{"formula": "delafossite copper indium oxide", "case": "Y-for-In substitution, 1-in-7 replacement", "xc": "PBEsol", "substitution energy [eV]": -4.73}
{"formula": "ZrRhCu2", "sg": "I4/mmm", "xc": "r²SCAN+rVV10", "average volume per atom [A^3/atom]": 14.3}
{"formula": "orthorhombic KLiBr2", "sg": "Cmcm", "xc": "r²SCAN+rVV10 shifted to the HSE06 gap", "photon energy hν at the 1 per micron onset of direct absorption [eV]": 5.74, "calculated energy difference ΔE (absorption onset minus band gap) [eV]": 0.10, "photon energy hν at the 10 per micron onset of direct absorption [eV]": 6.65, "α_dir(589 nm) [per μm]": 0.00, "ideal solar cell efficiency η (thickness L = 0.5 μm, direct absorption) [%]": 0.0}
{"formula": "hexagonal Ti2Te", "sg": "P6_3/mmc", "xc": "mBEEF", "average volume per atom [A^3/atom]": 19.6}
{"formula": "amorphous Si69Ta31 oxynitride with 12% N", "xc": "HSE06", "remark": "a learned potential made the glass", "calculated gap with tail states [eV]": 4.09}
{"formula": "cubic Sr2TiNbO6", "sg": "Fm-3m", "xc": "PBEsol", "formation energy [eV per atom]": -3.15}
{"formula": "C4H7I2NS2", "sg": "Cc", "xc": "HSE06", "calculated smallest direct gap [eV]": 3.22, "calculated E_g^SOC [eV]": 2.92, "calculated E_g^dir (with SOC) [eV]": 2.97}
{"formula": "HfNi2Si2 on top of 3C-SiC(110)", "xc": "r2SCAN", "interfacial energy γ [J/m2]": 2.60}
{"formula": "sphalerite zinc monoselenide", "case": "Ni-for-Zn substitution", "xc": "HSE06", "0–0 transition energy for hole capture starting from charge state -1 [eV]": 1.82, "d_FC (hole capture, initial charge state -1) [eV]": 0.22, "average phonon energy for hole capture in charge state -1 [meV]": 23, "lower bound on the Huang–Rhys factor S for hole capture in charge state -1": 9.8, "classical barrier for nonradiative hole capture in charge state -1 [eV]": 2.91, "peak photon energy emitted if hole capture by the -1 charge state is radiative [eV]": 1.60}
{"formula": "MnFePd4", "sg": "Cmmm", "xc": "r2SCAN", "principal EFG component V_zz at the Mn site [×10²¹ V/m²]": -1.39, "EFG asymmetry parameter η at the Mn site": 0.13, "modulus of the manganese nuclear quadrupole coupling e²Qq/h [MHz]": 11.1, "frequency of the uppermost Mn NQR line [MHz]": 3.32, "principal EFG component V_zz at the Fe site [×10²¹ V/m²]": -1.89, "EFG asymmetry parameter η at the Fe site": 0.38}
{"formula": "Tm2O2S(0001) (P-3m1) grown on Cu2CdGeS4(010) (Pmn2_1)", "xc": "r²SCAN+rVV10", "separation work [J/m2]": 0.777, "shortest film–substrate distance [angstrom]": 2.05, "interface dipole [eV]": -0.704}
{"formula": "orthorhombic calcium magnesium silicide", "sg": "Pnma", "xc": "HSE06 with spin–orbit coupling", "intrinsic carrier conc. (T = 300 K) [cm^-3]": 4.9e+16, "intrinsic carrier conc. (T = 600 K) [cm^-3]": 2.7e+18, "intrinsic carrier conc. (T = 900 K) [cm^-3]": 1.5e+19}
{"formula": "GaAlP2S8", "sg": "P222", "xc": "r²SCAN+rVV10", "⟨V_Bader⟩(Ga) [Å3]": 12.5, "⟨V_Bader⟩(Al) [Å3]": 5.2, "⟨V_Bader⟩(P) [Å3]": 10.7, "⟨V_Bader⟩(S) [Å3]": 32.9}
{"formula": "rhombohedral lithium metaniobate", "sg": "R3c", "case": "O monovacancy, at the allowed chemical potentials that minimize its formation energy", "xc": "r²SCAN with HSE06 band edges", "remark": "further charges may be stable", "E_f(q = +2, E_F = E_VBM) [eV]": -5.62, "E_f(q = +1, E_F = E_VBM) [eV]": -1.58}
{"formula": "orthorhombic Ca2VO4Cl", "sg": "Pbcm", "case": "600 K", "xc": "r2SCAN", "median MFP of heat-carrying phonons [nm]": 2.6, "κ-weighted median phonon speed [km s⁻¹]": 2.4, "median lifetime of heat-carrying phonons [ps]": 1.1}
{"formula": "rhombohedral TlBa3US6", "sg": "R-3c", "case": "300 K", "xc": "r²SCAN+rVV10", "cutoff frequency for 50% of the phonon heat transport in 100 nm grains [cm-1]": 39, "cutoff frequency for 90% of the phonon heat transport in 100 nm grains [cm-1]": 167}
{"formula": "tetragonal YNi2Al2", "sg": "P4/nmm", "xc": "r2SCAN", "real part of the dielectric function at 633 nm": -7.6, "imaginary part of the relative permittivity at 633 nm": 15}
{"formula": "trigonal Co3Ni5Si4", "sg": "P3m1", "xc": "SevenNet-l3i5 (machine-learned potential)", "average volume per atom [A^3/atom]": 10.9}
{"formula": "monoclinic SrPdSn", "sg": "P2_1/c", "xc": "r2SCAN", "⟨V_Bader⟩(Sr) [Å3]": 20.8, "⟨V_Bader⟩(Pd) [Å3]": 27.7, "⟨V_Bader⟩(Sn) [Å3]": 31.8}
{"formula": "monoclinic Li3TbBi2S6", "sg": "C2/m", "xc": "HSE06", "remark": "4f levels left out", "calculated smallest direct gap [eV]": 2.90}
{"formula": "monoclinic Ca2MoO5", "sg": "C2", "case": "600 K", "xc": "r2SCAN", "phonon frequency below which 50% of the heat is carried [cm-1]": 64, "phonon frequency below which 90% of the heat is carried [cm-1]": 426}
{"formula": "orthorhombic IrAsSe", "sg": "Pca2_1", "xc": "r2SCAN", "1D u_rms(Ir) at 0 K [angstrom]": 0.025, "1D u_rms(As) at 0 K [angstrom]": 0.033, "1D u_rms(Se) at 0 K [angstrom]": 0.033}
{"formula": "rhombohedral LaAuO2", "sg": "R-3m", "case": "(0001)-plane biaxial strain: +1.5%", "xc": "DD-r²SCANH", "calculated lowest direct band-gap energy E_dir [eV]": 4.466}
{"formula": "MoTi3CN", "sg": "Amm2", "xc": "HSE06", "density of states within about 0.2 eV of the Fermi energy [states/eV per atom]": 0.385}
{"formula": "cubic PrFe4As12", "sg": "Im-3", "xc": "r2SCAN", "remark": "metallic, and in good metals electrons carry most of the heat", "B/G": 1.30, "longitudinal sound velocity [km s⁻¹]": 5.84, "v_t [km s⁻¹]": 3.60, "Debye velocity [km s⁻¹]": 3.98, "Debye temperature (Θ_D) [K]": 462, "κ_min [W m⁻¹ K⁻¹]": 1.1, "observed": "Debye temperature = 356 K (filled skutterudite, single crystal, calorimetric)"}
{"formula": "orthorhombic Be5Si2N6", "sg": "Pmma", "case": "temperature: 300", "xc": "Boltzmann equation in the hybrid HSE06", "κ_l,avg (HSE06, T = 300 K) [W m⁻¹ K⁻¹]": 86.7, "lattice thermal conductivity along the least conductive direction at room temperature (BTE, HSE06) [W m⁻¹ K⁻¹]": 62.32, "ratio of maximum to minimum directional lattice thermal conductivity at room temperature from the Boltzmann transport equation with HSE06": 2.03, "mean relative phonon linewidth at room temperature (BTE, HSE06) [%]": 0.38, "coherence fraction κ_C/κ_L at room temperature (HSE06, BTE) [%]": 0.89}
{"formula": "CaMgS2", "sg": "R-3m", "xc": "r2SCAN", "remark": "without LO-TO splitting", "ω_max(Γ) [cm-1]": 317}
{"formula": "trigonal Cs3Cu2MnBr8", "sg": "P-3m1", "xc": "r²SCAN+U+rVV10", "saturation magnetisation μ_0M_s [T]": 0.10, "spin polarization of the density of states at the Fermi level [%]": 100}
{"formula": "orthorhombic BaZr5N7", "sg": "Cmcm", "xc": "r2SCAN", "Ba 5d projected DOS at the Fermi level (states/eV per Ba atom)": 0.053, "Zr 4d projected DOS at the Fermi level (states/eV per Zr atom)": 0.30, "N 2p projected DOS at the Fermi level (states/eV per N atom)": 0.046}
{"formula": "monoclinic RbCrSbCl6", "sg": "C2", "xc": "r²SCAN+U+rVV10", "formation energy [eV per atom]": -1.38}
{"formula": "monoclinic C14H16N6O2", "sg": "Cc", "xc": "r²SCAN+rVV10", "C 2p electron count per atom (filled states)": 2.7, "normalized first moment of the occupied C 2p projected density of states about the VBM [eV]": -4.83, "H 1s electron count per atom (filled states)": 0.6, "normalized first moment of the occupied H 1s projected density of states about the VBM [eV]": -5.38, "O 2p electron count per atom (filled states)": 4.5, "normalized first moment of the occupied O 2p projected density of states about the VBM [eV]": -3.98}
{"formula": "CdBe2Se3", "sg": "Fdd2", "xc": "strained cells' stresses (r²SCAN+rVV10)", "longitudinal modulus used as AMSET input [GPa]": 117}